cubic MgCu4Sn (F-43m) by PBEsol + spin-orbit coupling => transition temperature T_c calculated with μ* set to 0.10 0.00 K, transition temperature T_c calculated with μ* set to 0.16 0.00 K
CuAl (C2/m) by r2SCAN => transition temperature T_c calculated with μ* set to 0.10 0.00 K, transition temperature T_c calculated with μ* set to 0.16 0.00 K